Calculated properties

Compound, Symmetry, Theory, Heat capacity per unit mass at constant volume and 298 K [J/g·K]
Cu2NiSnO4, P2/m, r2SCAN+U, 0.423
CuNiF₄, P2₁/c, r2SCAN+U, 0.637
Au₃TaTe₄, P4̄3m, r2SCAN+rVV10, 0.151
Al₂SnO₄F₂, Pnma, DFT-r2SCAN, 0.578